Crystal & Space group & Functional & Valence-band separation E$_{v1}$ − E$_{v2}$ [eV] \\
\hline
AlS & R-3m & r2SCAN+rVV10 & 1.78 \\
BaAu$_2$SiSeS$_3$ & #1 & r2SCAN+rVV10 & 1.08 \\
CsRb$_3$Cu$_2$As$_2$ & #6 & r2SCAN+rVV10 & 0.47 \\
Pb$_2$Sb$_2$Te$_5$ & #164 & r2SCAN+rVV10 & 0.45 \\
K$_2$SrCeSe$_4$ & #10 & r2SCAN+rVV10 & 0.06 \\
Na$_2$PtF$_6$ & #136 & r²SCAN & 0.00 \\
Rb$_2$Zn(N$_3$)$_4$ & #29 & r²SCAN & 0.00 \\
C$_9$H$_{12}$N$_2$O & #4 & r2SCAN+rVV10 & 0.00 \\
CsLa$_2$CuSeS$_3$ & #63 & r2SCAN+rVV10 & 0.00 \\
HoPaSi$_2$O$_8$ & #119 & r²SCAN & 0.04 \\
PbHoInBr6 & P-31c & r2SCAN+rVV10 & 0.00 \\
Sr$_2$CuSbS$_5$ & #36 & r²SCAN & 0.00 \\
Ag$_3$AsSe$_4$ & #31 & r2SCAN+rVV10 & 0.00 \\
NaAgAl$_2$S$_4$ & #121 & r²SCAN & 0.00 \\
YAgSnTe3 & Cmcm & r2SCAN+rVV10 & 0.08 \\
TlTaH2Cl8 & P-1 & r2SCAN+rVV10 & 0.18 \\
MgZnSe$_2$ & #156 & r²SCAN & 0.00 \\
K3SmGa3B12S12I & P6322 & r²SCAN & 0.00 \\
GeSi$_7$O$_{16}$ & #152 & r²SCAN & 0.00 \\
LaZnAsO & #166 & r²SCAN & 0.00 \\
Na$_2$PdF$_4$ & #14 & r²SCAN & 0.00 \\
defect chalcopyrite ZnIn$_2$Te$_4$ & - & r2SCAN+rVV10 & 0.00 \\
Ba$_6$Rh$_2$PBr$_3$ & #12 & r2SCAN+rVV10 & 0.31 \\
ScInSnF$_6$ & #156 & r2SCAN+rVV10 & 1.52 \\